anti-Ruddlesden–Popper Ca4As2O (I4/mmm) / r2SCAN meta-GGA / total spin moment 0.00 μB/formula unit
AuMnSb2 (Pm, No. 6) / r2SCAN meta-GGA / magnetic moment 3.89 μB/formula unit
ZrPtSi (Pnma) / r²SCAN+D4 / magnetic moment per formula unit 0.00 μB
Rh3Mn2Ge (P63/mmc, No. 194) / HSE06 hybrid DFT (remark: not the ground state) / net magnetisation 9.07 μB per formula unit
Pt5Mn (Cmmm, No. 65) / vdW-DF / net magnetisation 4.62 μB per formula unit
olivine-type Mg2SiSe4 / r²SCAN+rVV10 / net moment 0.00 μB/formula unit
CrLiNaO4 (Cmcm, No. 63) / DFT (PBE) / net magnetic moment 0.00 μB/formula unit
InCsSe2 (C2/c, No. 15) / r²SCAN+rVV10 / total magnetic moment 0.00 μB per formula unit